First-principles data

Ca₂PbBr₆ in P-31m
functional: HSE06
unit cell volume (Z = 1): 312.0 Å³

HfNbSe₂Te₂ in Cm
functional: r2SCAN+D3(BJ)
cell volume: 313.0 Å³
number of atoms in the cell: 12
volume per atom: 26.08 Å³